DFT results

Formula & Space group & Method & Result \\
\hline
Zn$_2$Sn$_2$Se$_3$Te & Cm, #8 & AM05 & volume of the conventional unit cell (16 atoms) 428.0 Å³ \\
Sc$_2$Al intermetallic & P6$_3$/mmc, #194 & GGA-PBE & volume of the unit cell (6 atoms) 127.8 Å³; volume per atom 21.29 Å³ \\